Simulation summary

compound; space group; functional; ΔH_f [eV per atom]
Pb3Sb2Te2S4; R-3m; r2SCAN+rVV10; -0.45